Calculated properties

r²SCAN+rVV10 predicts that matlockite-type barium fluoroiodide (at 600 K) has a 50% quantile of the κ_L-weighted phonon frequency distribution of 48 cm^-1 and a 90% quantile of the κ_L-weighted phonon frequency distribution of 91 cm^-1.
r2SCAN meta-GGA gives orthorhombic S4SrTb2 in Pnma, no. 62 (at 600 K) a 50% quantile of the κ_L-weighted phonon frequency distribution of 41 cm^-1 and a 90% quantile of the κ_L-weighted phonon frequency distribution of 106 cm^-1.
r2SCAN meta-GGA predicts that rhombohedral Mg3O6Se in R-3, no. 148 (at 600 K) has a 50% quantile of the κ_L-weighted phonon frequency distribution of 95 cm^-1 and a 90% quantile of the κ_L-weighted phonon frequency distribution of 194 cm^-1.
r²SCAN+U gives rhombohedral B3O9Sr3V in R-3, no. 148 (at 300 K) a 50% quantile of the κ_L-weighted phonon frequency distribution of 61 cm^-1 and a 90% quantile of the κ_L-weighted phonon frequency distribution of 159 cm^-1.
r2SCAN meta-GGA gives trigonal CaGeO6Pt in P-31c, no. 163 (at 300 K) a 50% quantile of the κ_L-weighted phonon frequency distribution of 80 cm^-1 and a 90% quantile of the κ_L-weighted phonon frequency distribution of 145 cm^-1.
r²SCAN+U predicts that NaFeGe2O6 in C2/c (at 600 K) has a 50% quantile of the κ_L-weighted phonon frequency distribution of 68 cm^-1 and a 90% quantile of the κ_L-weighted phonon frequency distribution of 295 cm^-1.
r²SCAN+rVV10 gives hexagonal CsNdS2 in P6_3/mmc, no. 194 (at 600 K) a 50% quantile of the κ_L-weighted phonon frequency distribution of 48 cm^-1 and a 90% quantile of the κ_L-weighted phonon frequency distribution of 108 cm^-1.
r2SCAN meta-GGA gives orthorhombic La2S5Ti in Pnma, no. 62 (at 300 K) a 50% quantile of the κ_L-weighted phonon frequency distribution of 47 cm^-1 and a 90% quantile of the κ_L-weighted phonon frequency distribution of 128 cm^-1.
r2SCAN meta-GGA predicts that tetragonal Cu2O4Zn in I4_1/amd, no. 141 (at 600 K) has a 50% quantile of the κ_L-weighted phonon frequency distribution of 98 cm^-1 and a 90% quantile of the κ_L-weighted phonon frequency distribution of 238 cm^-1.
r²SCAN+U predicts that Ba3MnSb2O9 in C2/c (at 300 K) has a 50% quantile of the κ_L-weighted phonon frequency distribution of 60 cm^-1 and a 90% quantile of the κ_L-weighted phonon frequency distribution of 344 cm^-1.
r2SCAN meta-GGA gives rhombohedral Ba3MgO6Pt in R-3c, no. 167 (at 300 K) a 50% quantile of the κ_L-weighted phonon frequency distribution of 55 cm^-1 and a 90% quantile of the κ_L-weighted phonon frequency distribution of 161 cm^-1.
r2SCAN meta-GGA predicts that orthorhombic BaClO3V in Pnma, no. 62 (at 300 K) has a 50% quantile of the κ_L-weighted phonon frequency distribution of 98 cm^-1 and a 90% quantile of the κ_L-weighted phonon frequency distribution of 469 cm^-1.
r²SCAN+U predicts that triclinic Na2Ni(SeO4)2·2H2O in P-1, no. 2 (at 300 K) has a 50% quantile of the κ_L-weighted phonon frequency distribution of 59 cm^-1 and a 90% quantile of the κ_L-weighted phonon frequency distribution of 143 cm^-1.
r²SCAN+rVV10 gives monoclinic In6Se7 in P2_1/m, no. 11 (at 300 K) a 50% quantile of the κ_L-weighted phonon frequency distribution of 31 cm^-1 and a 90% quantile of the κ_L-weighted phonon frequency distribution of 107 cm^-1.
r2SCAN meta-GGA gives thorite (thorium silicate) (at 300 K) a 50% quantile of the κ_L-weighted phonon frequency distribution of 60 cm^-1 and a 90% quantile of the κ_L-weighted phonon frequency distribution of 162 cm^-1.
r2SCAN meta-GGA gives Ag6GeO4(SO4) in I41/amd (at 300 K) a 50% quantile of the κ_L-weighted phonon frequency distribution of 36 cm^-1 and a 90% quantile of the κ_L-weighted phonon frequency distribution of 170 cm^-1.
r²SCAN+U predicts that cubic Ba2CoO6W in Fm-3m, no. 225 (at 300 K) has a 50% quantile of the κ_L-weighted phonon frequency distribution of 73 cm^-1 and a 90% quantile of the κ_L-weighted phonon frequency distribution of 339 cm^-1.
r2SCAN meta-GGA gives cubic barium stannate in Pm-3m, no. 221 (at 300 K) a 50% quantile of the κ_L-weighted phonon frequency distribution of 90 cm^-1 and a 90% quantile of the κ_L-weighted phonon frequency distribution of 263 cm^-1.
r²SCAN+U predicts that MnTi(BO3)2 in R-3 (at 300 K) has a 50% quantile of the κ_L-weighted phonon frequency distribution of 101 cm^-1 and a 90% quantile of the κ_L-weighted phonon frequency distribution of 248 cm^-1.
r2SCAN meta-GGA predicts that monoclinic Cu2HgS3SeSi in Cm, no. 8 (at 300 K) has a 50% quantile of the κ_L-weighted phonon frequency distribution of 27 cm^-1 and a 90% quantile of the κ_L-weighted phonon frequency distribution of 82 cm^-1.
r2SCAN meta-GGA gives cubic Rh2Se4Zn in Fd-3m, no. 227 (at 300 K) a 50% quantile of the κ_L-weighted phonon frequency distribution of 46 cm^-1 and a 90% quantile of the κ_L-weighted phonon frequency distribution of 119 cm^-1.
r2SCAN meta-GGA predicts that Sr3MoO6 in R-3 (at 300 K) has a 50% quantile of the κ_L-weighted phonon frequency distribution of 47 cm^-1 and a 90% quantile of the κ_L-weighted phonon frequency distribution of 118 cm^-1.
r2SCAN meta-GGA predicts that delafossite silver aluminate in R-3m, no. 166 (at 300 K) has a 50% quantile of the κ_L-weighted phonon frequency distribution of 121 cm^-1 and a 90% quantile of the κ_L-weighted phonon frequency distribution of 379 cm^-1.
r2SCAN meta-GGA gives collinsite (Ca2Mg(PO4)2·2H2O) (at 300 K) a 50% quantile of the κ_L-weighted phonon frequency distribution of 87 cm^-1 and a 90% quantile of the κ_L-weighted phonon frequency distribution of 213 cm^-1.